compound; symmetry; system; functional; result
Ge0.867Cr0.133Te; R3m; random alloy; r2SCAN+rVV10; volume 26.2 Å³ per atom
Tl2Na; I4/mmm; -; r2SCAN; "plasma frequency 5.63 eV; rms Fermi velocity 9.77 ×10⁵ m/s; resistivity times mean free path 16.5 ×10⁻¹⁶ Ω m²; lowest plasma frequency 5.06 eV; highest plasma frequency 5.90 eV; resistivity times mean free path along best axis 15.3 ×10⁻¹⁶ Ω m²"
RuOsN4; P2/m; superlattice period 1 + 1; HSE06; "transverse speed of sound in a polycrystal 4.667 km/s; elastic Debye temperature 745.0 K"
Bi2S3; Pccn; ε_biax = +2.4% in the (001) plane, all other strains zero; PBEsol; "energy relative to the unstrained cell 6.103 meV/atom; mean in-plane stress, positive in tension 1.405 GPa"
Y4Ge2SeS; P2/m; -; r2SCAN; "interband ε2 (0.5 eV) 14; interband ε2 (0.75 eV) 12; interband ε2 (1 eV) 13; interband ε2 (1.25 eV) 13; interband ε2 (1.5 eV) 12; interband ε2 (2 eV) 9.7"
MnBPb; P21/m; parallel (FM) spin order; AM05; "density of states within about 0.4 eV of the Fermi level 0.705 states/eV per atom; spin polarisation near the Fermi level -28.90 %; largest spin moment on one atom 2.250 μB"
CrAlSe3; Pnma; -; r2SCAN; "rms displacement along one axis at 298 K (Al) 0.104 Å; rms displacement along one axis at 298 K (Cr) 0.091 Å; rms displacement along one axis at 298 K (Se) 0.099 Å"
AuCl; I41/amd; -; PBEsol; lowest optical phonon at the zone centre (negative if imaginary) 32.86 cm⁻¹
InLiO2; I41/amd; -; r2SCAN; "mean Bader basin volume (Li) 3.3 Å³; mean Bader basin volume (In) 11.3 Å³; mean Bader basin volume (O) 14.5 Å³"
Hg2Cd5S6Se; Imm2; uniaxial [100] strain of +2%; PBEsol; lowest optical phonon at the zone centre (negative if imaginary) 21.91 cm⁻¹
C6H4Cl2O2; P21/c; -; r2SCAN+rVV10; "mean Bader charge (C) 0.24 e; mean Bader charge (H) 0.36 e; mean Bader charge (O) -1.20 e; mean Bader charge (Cl) -0.24 e"
Am2O2Se; P-3m1; -; r2SCAN; "electrons per atom (filled shells, Se 4p) 4.4; band centre from the Fermi level (filled shells, Se 4p) -2.67 eV"